DFT results

C18H10Cl2O2Se2 (space group #2) by rVV10 → cell volume (Z = 1) 383.5 Å³
GaBNP (space group P3m1) by DFT (PBEsol) → cell volume (Z = 1) 47.72 Å³, volume per atom 11.93 Å³